{"compound": "Sb", "space_group": "Pmma", "system": "121Sb Mössbauer spectrum", "method": "r²SCAN+rVV10", "site-averaged isomer shift δ_IS (rel. to InSb) [mm/s]": -2.59}
{"compound": "MgZn₂In₃Al₄SnSbN₁₂", "space_group": "P1, #1", "method": "r2SCAN", "E_form [eV/atom]": -0.6}